First-principles data

crystal & symmetry & system & method & atomic volume [Å³ per atom] \\
\hline
Sr$_{2}$OTe & #129 & pressurized to 8 GPa & LDA & 22.7 \\